With r2SCAN+U, we obtain for monoclinic MnZnAg2O4 in #10 an energy above the ground-state hull of 0.0 meV/atom and a ρ of 6.90 g cm⁻³.
Experiment gives FeF2 (rutile, P42/mnm) a density of 4.28 g/cm³. With r2SCAN+U, we obtain for orthorhombic FeF2 in #61 an energy above the ground-state hull of 29 meV/atom and a ρ of 4.60 g cm⁻³.
Experimentally, Ti2Ho2O7 (Fd-3m) has a density of 6940 kg/m³. With r²SCAN, we obtain for cubic Ti2Ho2O7 in #227 (remark: 4f levels left out) an energy above the ground-state hull of 14 meV/atom and a ρ of 7.03 g cm⁻³.
Calculations on orthorhombic TiAlRbO4 in #33 with r²SCAN yield an energy above the ground-state hull of 5 meV/atom, an atomization energy per atom of 5.97 eV per atom and a ρ of 3.12 g cm⁻³.
Calculations on triclinic NiZn4Se5 in #1 with r²SCAN yield an energy above the ground-state hull of 44 meV/atom, an atomization energy per atom of 3.02 eV per atom and a ρ of 5.32 g cm⁻³.
With r²SCAN, we obtain for tetragonal CoBa2N2 in #139 an energy above the ground-state hull of 24 meV/atom, an atomization energy per atom of 4.25 eV per atom and a ρ of 5.46 g cm⁻³.
With r²SCAN, we obtain for cubic ZrSrF6 in #225 an energy above the ground-state hull of 58 meV/atom, an atomization energy per atom of 5.70 eV per atom and a ρ of 2.79 g cm⁻³.
With r²SCAN, we obtain for Na6PbO5 in I4mm an energy above the ground-state hull of 0.0 meV/atom, an atomization energy per atom of 3.39 eV per atom, a ρ of 4.30 g cm⁻³ and an E_form (SOC) of -1.415 eV per atom.